Calculated properties

We ran r²SCAN on Si3N in P6322 and found that its cell volume V is 97.74 Å³, its number of atoms in the cell is 8 and its volume per atom is 12.22 Å³.
When AgInSeTe in R3m, #160 is calculated with vdW-DF-C09, the cell volume V (hexagonal axes) is 371.0 Å³ and the number of atoms in the cell is 12.
We ran MEAM (force field) on the Ti-Pd compound Ti3Pd5 in P4/mmm, #123 and found that its cell volume V (Z = 1) is 121.8 Å³.
We ran r2SCAN+rVV10 on the cesium iron fluoride CsFeF6 in R-3m, #166 and found that its cell volume V (hexagonal axes, 24 atoms) is 394.2 Å³.
We ran GGA-PBEsol on the Zr-Ir-Co compound Zr4Ir2Co in R-3m, #166 and found that its cell volume V (hexagonal axes, Z = 3) is 392.9 Å³ and its volume per atom is 18.71 Å³.
When MgInGe in F-43m is calculated with GGA-PBE, the cell volume V (12 atoms) is 306.7 Å³ and the volume per atom is 25.56 Å³.
We ran r²SCAN on the titanium vanadium chromium nitride Ti3VCrN5 in R3m, #160 (remark: doubtful) and found that its cell volume V (hexagonal axes, Z = 3) is 279.3 Å³.
When BiSbO4 in Cm, #8 is calculated with r2SCAN-L, the cell volume V is 181.5 Å³ and the number of formula units Z is 2.